{"formula": "rhombohedral Zr4AsN4Br2", "sg": "R-3m", "xc": "r2SCAN+rVV10", "total spin moment [μB per formula unit]": 0.00}
{"formula": "monoclinic VSnSe4", "sg": "P2/m", "xc": "optB86b-vdW", "total spin moment [μB per formula unit]": 0.00}
{"formula": "orthorhombic MgIrAs2Se6", "sg": "Pbca", "xc": "r2SCAN+rVV10", "total spin moment [μB per formula unit]": 0.00}
{"formula": "Bi2Sn2O7", "sg": "I-42d", "xc": "SCAN", "total spin moment [μB per formula unit]": 0.00}